AgSb₂Te₄ in R3̄m; r²SCAN+rVV10; volume of the unit cell (hexagonal axes, Z = 3) 627.5 Å³